Calculated properties

1. AgZnPS4 (Pna21): r2SCAN (remark: signs depend on the cell's orientation) NLO coefficient d33 19.9 pm/V, NLO coefficient d31 -10.5 pm/V, NLO coefficient d32 -8.69 pm/V
2. indium gallium sulfide InGaS3 (P61): r2SCAN (remark: signs depend on the cell's orientation) NLO coefficient d33 -10.6 pm/V, NLO coefficient d31 3.87 pm/V
3. SrAg2GeSeS3 (P1): r2SCAN (remark: signs depend on the cell's orientation) NLO coefficient d32 -0.37 pm/V, NLO coefficient d14 0.24 pm/V, NLO coefficient d16 -0.18 pm/V, NLO coefficient d33 -0.11 pm/V
4. ZnInGaSe2S2 (C2): r2SCAN (remark: signs depend on the cell's orientation) NLO coefficient d16 -24.8 pm/V, NLO coefficient d23 24.7 pm/V, NLO coefficient d14 -3.64 pm/V, NLO coefficient d22 -3.17 pm/V
5. magnesium indium aluminum selenide MgInAlSe4 (I-4): r2SCAN (remark: signs depend on the cell's orientation) NLO coefficient d14 18.1 pm/V, NLO coefficient d31 1.56 pm/V
6. indium tantalum fluoride InTaF6 (P1): r2SCAN (remark: signs depend on the cell's orientation) NLO coefficient d22 -0.23 pm/V, NLO coefficient d33 0.23 pm/V, NLO coefficient d31 -0.08 pm/V, NLO coefficient d16 0.07 pm/V, NLO coefficient d32 -0.07 pm/V, NLO coefficient d12 0.06 pm/V
7. silver copper scandium oxide AgCuSc2O4 (P-6m2): r2SCAN (remark: signs depend on the cell's orientation) NLO coefficient d22 -0.73 pm/V
8. ordered Cd0.125Zn0.875Se (F-43m): r2SCAN (remark: signs depend on the cell's orientation) NLO coefficient d14 -24.4 pm/V
9. CuAu-ordered In0.5Al0.5As (P-4m2): r2SCAN (remark: signs depend on the cell's orientation) NLO coefficient d31 -55.2 pm/V
10. ordered Mg0.5Hg0.5Te (Pmn21): r2SCAN (remark: signs depend on the cell's orientation) NLO coefficient d31 -118 pm/V, NLO coefficient d32 84.3 pm/V, NLO coefficient d33 -2.90 pm/V
11. BiNb3(PO4)6 (R3): r2SCAN (remark: signs depend on the cell's orientation) NLO coefficient d33 -2.06 pm/V, NLO coefficient d11 1.28 pm/V, NLO coefficient d22 1.22 pm/V, NLO coefficient d31 0.84 pm/V
12. CaLaAsS (R3m): r2SCAN (remark: signs depend on the cell's orientation) NLO coefficient d33 33.6 pm/V, NLO coefficient d22 23.3 pm/V, NLO coefficient d31 -8.33 pm/V
13. Sr4Al6O12(SO4) (I-43m): r2SCAN (remark: signs depend on the cell's orientation) NLO coefficient d14 -0.22 pm/V
14. titanium tin oxide TiSnO4 (I-4m2): r2SCAN (remark: signs depend on the cell's orientation) NLO coefficient d31 -9.08 pm/V
15. Cu2SiS3 (Cmc21): r2SCAN (remark: signs depend on the cell's orientation) NLO coefficient d31 -8.63 pm/V, NLO coefficient d33 -1.11 pm/V, NLO coefficient d32 -0.63 pm/V
16. BaMg2BiSb (P3m1): r2SCAN (remark: signs depend on the cell's orientation) NLO coefficient d33 -12.2 pm/V, NLO coefficient d22 -4.49 pm/V, NLO coefficient d31 -3.28 pm/V
17. CaSbF5 (Cc): r2SCAN (remark: signs depend on the cell's orientation) NLO coefficient d11 -0.64 pm/V, NLO coefficient d13 0.49 pm/V, NLO coefficient d33 -0.48 pm/V, NLO coefficient d32 -0.48 pm/V, NLO coefficient d31 0.29 pm/V, NLO coefficient d12 -0.01 pm/V
18. Mg4B6O12S (I-43m): r2SCAN (remark: signs depend on the cell's orientation) NLO coefficient d14 0.94 pm/V
19. RbTl(SO4)2 (R32): r2SCAN (remark: signs depend on the cell's orientation) NLO coefficient d11 -2.67 pm/V
20. langasite-type SNGS: r2SCAN (remark: signs depend on the cell's orientation) NLO coefficient d11 -0.91 pm/V
21. wurtz-kesterite Li2ZnSnS4: r2SCAN (remark: signs depend on the cell's orientation) NLO coefficient d11 -12.4 pm/V, NLO coefficient d12 5.77 pm/V, NLO coefficient d13 4.29 pm/V, NLO coefficient d32 2.90 pm/V, NLO coefficient d31 -2.37 pm/V, NLO coefficient d33 -0.18 pm/V
22. lithium calcium phosphate (P31c): r2SCAN (remark: signs depend on the cell's orientation) NLO coefficient d11 0.66 pm/V, NLO coefficient d33 -0.04 pm/V, NLO coefficient d31 0.00 pm/V
23. chalcopyrite zinc silicon arsenide: r2SCAN (remark: signs depend on the cell's orientation) NLO coefficient d14 90.1 pm/V
24. wurtsalt ZnZrN2 (P3m1): r2SCAN (remark: signs depend on the cell's orientation) NLO coefficient d22 -11.2 pm/V, NLO coefficient d33 9.32 pm/V, NLO coefficient d31 5.70 pm/V
25. CuAu-ordered GaAs0.5P0.5: r2SCAN (remark: signs depend on the cell's orientation) NLO coefficient d31 64.7 pm/V
26. CaMg3Si4O12 (C2): r2SCAN (remark: signs depend on the cell's orientation) NLO coefficient d16 -0.22 pm/V, NLO coefficient d23 0.20 pm/V, NLO coefficient d14 0.19 pm/V, NLO coefficient d22 -0.13 pm/V